Task: estimate the r2SCAN+D3(BJ) result for monoclinic InSbTeSSe in Pm (remark: doubtful: the cell and its end members may not have kept one structure).
Answer: formation energy referenced to the P21/m phases of InSbS2Se and InSbTe2Se 60.64 meV per atom